Simulation summary

Cu2La4N [C2/m, monoclinic]; r2SCAN; conventional cell volume 349.6 Å³; number of formula units Z 2; volume per atom 24.97 Å³
LaPo [Fm-3m, cubic]; r2SCAN; conventional cell volume (Z = 4) 293.7 Å³